Calculated properties

We ran PBEsol+D3(BJ) on cubic gallium arsenide and found that its unit cell volume is 179.1 Å³ and its number of formula units Z is 4.
When Na$_{3}$AlBr$_{6}$ (C2) is calculated with r2SCAN+rVV10, the unit cell volume is 549.0 Å³, the number of atoms in the cell is 20 and the volume per atom is 27.45 Å³.
We ran LDA on ZnNi3S4 (P-43m) and found that its unit cell volume is 120.7 Å³ and its number of formula units Z is 1.
We ran PBE on Pb3SSeTe (Imm2) and found that its volume of the conventional unit cell is 368.7 Å³ and its number of atoms in the cell is 12.
We ran r2SCAN+rVV10 on Tl$_{3}$CeY$_{2}$Se$_{6}$ (C2/m) and found that its unit cell volume (24 atoms) is 704.9 Å³.
When NpSe$_{2}$I$_{12}$ (R$\bar{3}$m) is calculated with r2SCAN+rVV10, the unit cell volume (hexagonal axes, Z = 3) is 2264 Å³.
We ran SevenNet-0 (machine-learned potential) on Pd$_{2}$AuIn$_{3}$ (P$\bar{3}$m1) and found that its unit cell volume (6 atoms) is 113.9 Å³.
When Ba$_{3}$Ga$_{2}$GeSi (C2/c) is calculated with r2SCAN, the conventional cell volume (Z = 4) is 864.4 Å³ and the volume per atom is 30.87 Å³.
We ran PBEsol on AgBiO$_{2}$ (C2/m) and found that its unit cell volume (Z = 4) is 287.2 Å³ and its volume per atom is 17.95 Å³.
We ran PET-OMAD-S (machine-learned potential) on Nb3Ir (Pm-3n) and found that its volume of the unit cell (8 atoms) is 133.8 Å³ and its volume per atom is 16.72 Å³.
We ran SevenNet-l3i5+D3(BJ) (machine-learned potential) on ScInN$_{2}$ (P4/mmm) and found that its unit cell volume (4 atoms) is 47.98 Å³.
When ScZrFeGe$_{2}$ (C2/m) is calculated with GAM, the unit cell volume is 335.0 Å³, the number of formula units Z is 4 and the volume per atom is 16.75 Å³.
When MnCu$_{3}$Fe$_{2}$Ge$_{6}$ (C2/m) is calculated with PET-OMat-S (machine-learned potential), the cell volume (Z = 2) is 362.1 Å³.
We ran PBEsol on La$_{2}$PdPtAl$_{2}$N$_{2}$ (P2$_{1}$/m) and found that its conventional cell volume (Z = 2) is 273.7 Å³.
We ran PET-OMAD-S (machine-learned potential) on Cs$_{2}$Ge$_{2}$Cl$_{3}$Br$_{3}$ (P$\bar{4}$m2) and found that its cell volume V is 305.7 Å³ and its number of formula units Z is 1.
We ran PBEsol on MgZr$_{6}$N$_{8}$ (Fm$\bar{3}$m) and found that its cell volume is 723.6 Å³, its number of atoms in the cell is 60 and its volume per atom is 12.06 Å³.
We ran r2SCAN+rVV10 on Mg3Se2S (I-4m2) and found that its cell volume V is 297.7 Å³ and its number of formula units Z is 2.
We ran HSE06 on Pt$_{2}$Co$_{5}$NiGe$_{4}$ (Fmm2) (remark: doubtful: the cell isn't fully relaxed) and found that its unit cell volume is 662.2 Å³ and its number of formula units Z is 4.
We ran MACE-MPA-0 (machine-learned potential) on Cu$_{3}$In$_{4}$ (R$\bar{3}$m) and found that its unit-cell volume (hexagonal axes) is 410.9 Å³, its number of atoms in the cell is 21 and its volume per atom is 19.57 Å³.
We ran rev-vdW-DF2 on Ga$_{8}$SbBr$_{8}$Cl$_{7}$ (P2) and found that its unit cell volume is 721.7 Å³ and its number of atoms in the cell is 24.
We ran LDA on Mg3TaRh4 (R-3m) and found that its cell volume (hexagonal axes) is 347.6 Å³ and its number of atoms in the cell is 24.
When ScGa$_{2}$AlN$_{4}$ (Cmmm) is calculated with PET-MAD-S 1.6 (machine-learned potential), the unit cell volume is 152.9 Å³ and the number of atoms in the cell is 16.
When cubic dicalcium silicide is calculated with PET-MAD-S 1.6 (machine-learned potential), the volume of the conventional unit cell (Z = 4) is 366.0 Å³.
When La$_{3}$In (Pmmn) is calculated with r2SCAN, the unit cell volume is 261.0 Å³, the number of formula units Z is 2 and the volume per atom is 32.62 Å³.
We ran GFN1-xTB (tight binding) on In$_{5}$AlP$_{4}$As$_{2}$ (P3m1) and found that its cell volume (Z = 1) is 311.1 Å³.
We ran PBE on GeSiCSn (P3m1) and found that its volume of the conventional unit cell (4 atoms) is 76.03 Å³.
When BaSrBiTaO6 (P21) is calculated with HSE06, the volume of the unit cell is 323.6 Å³ and the number of atoms in the cell is 20.
We ran PBEsol on Pb$_{4}$SSe$_{3}$ (P2$_{1}$/m) and found that its unit-cell volume is 443.9 Å³ and its number of atoms in the cell is 16.
We ran r2SCAN on NdIr$_{2}$Ge$_{2}$ (I4/mmm) and found that its cell volume is 181.7 Å³ and its number of formula units Z is 2.
When NbTa$_2$GeSi$_5$ (C2) is calculated with r2SCAN, the unit cell volume (18 atoms) is 265.0 Å³ and the volume per atom is 14.72 Å³.
We ran LDA on ScInCO (P6$_{3}$mc) and found that its unit cell volume (Z = 2) is 105.7 Å³.
We ran PBE on TaNbCo$_{4}$ (P$\bar{6}$m2) and found that its unit cell volume is 152.1 Å³ and its number of atoms in the cell is 12.